compound, space group, theory, unit cell volume [Å³], number of formula units Z
CuInGaO4, P2/m, DFT (r2SCAN), 161.0, 2